DFT results

The (100) surface of Ba5Ti2N6 (P-1) (ending in Ba over Ba) was studied in DFT (r2SCAN), where its surface LUMO depth below the bulk conduction band minimum equals 0.82 eV and its isotropic part of the surface stress tensor (positive for tension) equals 1.3 N/m. dhcp Pd was studied in DFT (r2SCAN), where its CIELAB lightness equals 87, its a* value equals 0.00, its CIELAB b* equals 3 and its C* (CIELAB color) equals 3. a (10-1)-oriented CaCuCrS3 surface (P21/m) (top layer Ca, then S, from the bulk band edges) was studied in hybrid DFT (HSE06), where its surface ionisation energy equals 3.10 eV. MnCuCo4Sn2 (P4/mmm) (2 + 2 superlattice) was studied in BLYP (remark: doubtful: it includes the strain energy of another functional's geometry), where its formation enthalpy equals 0.33 eV per atom. Ge2Sn2SeTe3 (C2/m) was studied in DFT (r2SCAN), where its formation enthalpy equals -0.15 eV per atom. AgMn2InTe4 (I-42m) was studied in r²SCAN+rVV10, where its u_rms of Ag along c at 298 K equals 0.180 angstrom, its u_rms of Ag perpendicular to c at 298 K equals 0.177 angstrom, its u_rms of Mn along c at 298 K equals 0.144 angstrom, its u_rms of Mn perpendicular to c at 298 K equals 0.146 angstrom, its u_rms of In along c at 298 K equals 0.134 angstrom and its u_rms of In perpendicular to c at 298 K equals 0.138 angstrom. Mg5Y (P4/mmm) was studied in MACE-MPA-0 (machine-learned potential), where its structural energy difference relative to the Cmmm form equals 14.51 meV atom⁻¹. melt-quenched amorphous Se-As-Ga-Ag (22 at.% As, 13 at.% Ga and 9 at.% Ag, balance Se) was studied in r²SCAN with HSE06's shift (remark: a learned potential made the glass), where its index of refraction at 1550 nm equals 2.891. Within DFT (PBEsol), LuFe4B (P6/mmm) is found to have a ρ(300 K) of 32.0 μΩ-cm. C14H11NO2S (P-1) was studied in r²SCAN+rVV10, where its cell volume per atom equals 9.8 Å3/atom. Sb on Al's site in Cs3Al2Sb3 (P21/m) was studied in r²SCAN+rVV10 with HSE06 band edges, where its number of unpaired electrons in the +1 charge state equals 1, its number of unpaired electrons in the 0 charge state equals 0.00, its number of unpaired electrons in the -1 charge state equals 1 and its number of unpaired electrons in the -2 charge state equals 0.00. Within DFT (r2SCAN), Nd3NiAlS7 (P63) (at 300 K) is found to have a median mean free path of heat carriers of 37 nm, a median vg of heat-carrying phonons of 2.3 km s⁻¹ and a median phonon lifetime (heat-carrying modes) of 14 ps. Within r²SCAN+U, Co3Mn7O11 (P21) is found to have a crystal density of 4.83 g/cc and a decomposition energy ΔEd (compound minus competing phases) of 102 meV atom⁻¹. LaY2Ru2 (P4/mbm) was studied in DFT (r2SCAN), where its ⟨q_Bader⟩(La) equals 0.87 e, its ⟨q_Bader⟩(Y) equals 1.47 e and its ⟨q_Bader⟩(Ru) equals -1.90 e. Ag5Si (P-62m) was studied in DFT-LDA, where its electronic DOS in a window of about ±0.2 eV centered on the Fermi energy equals 0.337 states/eV per atom. Within hybrid DFT (HSE06), N(P) in NaP (P212121) (site 4a at 0.11 0.56 0.53) is found to have a (+/0) defect level above the top of the valence band of 0.13 eV, a donor ionization energy (+/0) of 1.42 eV, an acceptor ionization energy (0/-) of 1.51 eV and a (0/-) defect level below the bottom of the conduction band of 0.04 eV. MgCu2TiSe4 (I-4) was studied in HSEsol, where its calculated electronic band gap equals 1.80 eV. Within r²SCAN with spin–orbit coupling, K3Tl2AcO6 (C2/m) is found to have a VB spin splitting of 0.00 meV, a valence-band spin-splitting constant of 0.00 eV Å, a conduction-band spin splitting of 0.00 meV and a CB spin-splitting coefficient α of 0.00 eV Å. Within DFT (r2SCAN), Ba2Sr6PdAu (Fm-3m) is found to have a real part of the dielectric function at 633 nm of -5.9 and an imaginary part of the dielectric function at 633 nm of 9.3. Ga2AsSb (001) with a Pt3In overlayer was studied in r²SCAN with HSE06 band edges (remark: this method failed its lab check), where its φBn equals 0.23 eV and its φBp equals 0.18 eV. Within DFT (PBEsol), Hf2Mn2N (Cmmm) is found to have a polycrystalline longitudinal elastic wave velocity vl of 5.102 km s⁻¹, a S-wave velocity of the polycrystalline material of 2.917 km s⁻¹ and a Debye temperature from elastic constants of 404.0 K. Within DFT (r2SCAN), Ba2Pd4Ga3Si (P-4m2) is found to have an unscreened plasma frequency of 4.13 eV, an rms Fermi velocity ⟨v_F²⟩^(1/2) of 5.00 ×10⁵ m/s, a resistivity–mean free path product (ρλ) of 15.7 ×10⁻¹⁶ Ω m², a minimum plasma energy ħω_p of 2.35 eV, a highest plasma frequency ωp in any direction of 4.78 eV and a figure of merit ρλ along the optimal transport axis of 11.9 ×10⁻¹⁶ Ω m². Within DFT (r2SCAN), WIr8Hg (I4/mmm) is found to have a magnetic moment of 0.00 μ_B/atom. Within r²SCAN+D4, Ba3SiO5 (P-43m) is found to have a ⟨ε∞⟩ of 3.321, a mean long-wavelength refractive index of 1.822 and a birefringence (ne − no) of 0.000.